cubic YScCuIn intermetallic [F-43m, #216] by HSE06 hybrid DFT -> DOS near E_F (about ±0.2 eV) 0.505 states/eV per atom, mean Fermi velocity ⟨v_F⟩ 3.748 10⁵ m/s
triclinic indium gallium oxide InGa3O6 [P-1, #2] by HSE06 hybrid DFT -> optical permittivity ε_opt 3.64, index of refraction 1.91, Δn 0.055, below-gap reflectance 0.097, electronic dipole polarizability 12.7 Å³ per formula unit
YMgRh [Pnma] by r2SCAN meta-GGA -> orbital-resolved DOS at E_F for Y 4d (eV⁻¹ per Y atom) 0.63, orbital-resolved DOS at E_F for Rh 4d (eV⁻¹ per Rh atom) 0.25
LaY2S3 [P-3m1] by r2SCAN meta-GGA (remark: metallic, and in good metals electrons carry most of the heat) -> B/G ratio 1.99, longitudinal wave velocity 5.53 km/s, shear wave velocity 3.04 km/s, Debye velocity 3.39 km/s, θ_Debye 357 K, minimum lattice thermal conductivity 0.81 W/(m·K)
monoclinic ErMoO4F [P21/c, #14] by r2SCAN meta-GGA -> energy offset between the first and second valence bands 0.02 eV
rhombohedral Ni3TeO6 [R3, #146] by HSE06 hybrid DFT -> θ_Debye 561 K
monoclinic Tl2GeCl4F2 [C2/m, #12] by r²SCAN+rVV10 -> average volume per atom 22 Å³/atom
MoNi12Zn3 [P4/mmm] by r2SCAN meta-GGA -> net magnetization 0.0 μB per atom
monoclinic C6BrI2N3O6 [C2, #5] by rVV10 -> average volume per atom 18 Å³/atom
LiBaLaBr6 [P-31c] by r²SCAN+rVV10 shifted to the HSE06 gap -> refractive index perpendicular to the c axis at 589 nm 1.81, refractive index along the c axis at 589 nm 1.79
trigonal calcium magnesium phosphide CaMg2P2 [P-3m1, #164] by r²SCAN+rVV10 -> formation energy from the elements -1.1 eV/atom
rhombohedral NbSeS [R3m, #160] by r²SCAN+rVV10 -> energy above hull (E_hull) 13 meV/atom, atomization energy per atom 5.30 eV/atom, mass density 5.34 g/cm³
monoclinic cesium potassium uranium selenide Cs2KUSe4 [P2/m, #10] by HSE06 hybrid DFT -> computed VBM–CBM gap 1.7 eV
orthorhombic CoPS [Pbca, #61], valence-band holes by HSE06 with spin–orbit coupling -> largest ratio of power factor to scattering time at 300 K 11 ×10¹⁰ W/(m K² s), largest ratio of power factor to scattering time at 600 K 27 ×10¹⁰ W/(m K² s), largest ratio of power factor to scattering time at 900 K 48 ×10¹⁰ W/(m K² s)
Y2Ni2Sb [P4/mbm] by r2SCAN meta-GGA -> interband ε_2 at 0.5 eV 66, interband ε_2 at 0.75 eV 34, interband ε_2 at 1 eV 24, interband ε_2 at 1.25 eV 27, interband ε_2 at 1.5 eV 31, interband ε_2 at 2 eV 21
monoclinic Cd2Ge2As3P [C2, #5], conduction electrons by HSE06 with spin–orbit coupling -> thermopower at 300 K for a doping level of 1e+18 cm⁻³ -152 μV K⁻¹, thermopower at 300 K for a doping level of 1e+19 cm⁻³ -46 μV K⁻¹